{"compound": "double perovskite Ba2NiMoO6", "space_group": "Fm-3m", "method": "r2SCAN+U", "principal EFG component V_zz at the Ba site [×10²¹ V/m²]": 0.00, "principal EFG component V_zz at the Ni site [×10²¹ V/m²]": 0.008, "(V_xx − V_yy)/V_zz at the Ni site": 0.00, "Ni NQCC (absolute value) [MHz]": 0.030, "highest ν_NQR(Ni) [MHz]": 0.015, "principal EFG component V_zz at the Mo site [×10²¹ V/m²]": -0.073}
{"compound": "Ge3 Hf3 Nb2", "space_group": "P63/mcm, no. 193", "method": "r²SCAN", "principal EFG component V_zz at the Hf site [×10²¹ V/m²]": -13.0, "(V_xx − V_yy)/V_zz at the Hf site": 0.33, "Hf NQCC (absolute value) [MHz]": 1061, "highest ν_NQR(Hf) [MHz]": 225, "principal EFG component V_zz at the Nb site [×10²¹ V/m²]": -4.30, "(V_xx − V_yy)/V_zz at the Nb site": 0.00}
{"compound": "ordered RbHg0.5Zn0.5F3", "space_group": "Fm-3m, no. 225", "method": "r²SCAN", "principal EFG component V_zz at the Rb site [×10²¹ V/m²]": 0.00, "principal EFG component V_zz at the Hg site [×10²¹ V/m²]": 0.00, "principal EFG component V_zz at the Zn site [×10²¹ V/m²]": 0.00, "principal EFG component V_zz at the F site [×10²¹ V/m²]": 10.6, "(V_xx − V_yy)/V_zz at the F site": 0.00}
{"compound": "ScZrRhAu", "space_group": "P4mm", "method": "r²SCAN", "principal EFG component V_zz at the Sc site [×10²¹ V/m²]": 0.04, "principal EFG component V_zz at the Zr site [×10²¹ V/m²]": -1.40, "(V_xx − V_yy)/V_zz at the Zr site": 0.00, "Zr NQCC (absolute value) [MHz]": 5.94, "highest ν_NQR(Zr) [MHz]": 1.78}
{"compound": "Ga2 Ge1 Pd1 Sr1", "space_group": "Cmcm, no. 63", "method": "r²SCAN", "principal EFG component V_zz at the Sr site [×10²¹ V/m²]": -2.09, "(V_xx − V_yy)/V_zz at the Sr site": 0.29, "Sr NQCC (absolute value) [MHz]": 15.4, "highest ν_NQR(Sr) [MHz]": 2.56, "principal EFG component V_zz at the Pd site [×10²¹ V/m²]": 5.89, "(V_xx − V_yy)/V_zz at the Pd site": 0.03}
{"compound": "Ge1 O4 Sr2", "space_group": "P21/c, no. 14", "method": "r²SCAN", "principal EFG component V_zz at the Ge site [×10²¹ V/m²]": 3.64, "(V_xx − V_yy)/V_zz at the Ge site": 0.60, "Ge NQCC (absolute value) [MHz]": 17.3, "highest ν_NQR(Ge) [MHz]": 2.79}
{"compound": "Ag1 K2 Se4 V1", "space_group": "Fddd, no. 70", "method": "r2SCAN+rVV10", "principal EFG component V_zz at the K site [×10²¹ V/m²]": 0.71, "(V_xx − V_yy)/V_zz at the K site": 0.20, "K NQCC (absolute value) [MHz]": 1.04, "highest ν_NQR(K) [MHz]": 0.524, "principal EFG component V_zz at the Ag site [×10²¹ V/m²]": -4.67, "(V_xx − V_yy)/V_zz at the Ag site": 0.22}
{"compound": "Ba4 Bi4 Sn1", "space_group": "P42/nmc, no. 137", "method": "r2SCAN+rVV10", "principal EFG component V_zz at the Ba site [×10²¹ V/m²]": -3.46, "(V_xx − V_yy)/V_zz at the Ba site": 0.55, "Ba NQCC (absolute value) [MHz]": 19.8, "highest ν_NQR(Ba) [MHz]": 10.4, "principal EFG component V_zz at the Sn site [×10²¹ V/m²]": -0.10, "(V_xx − V_yy)/V_zz at the Sn site": 0.00}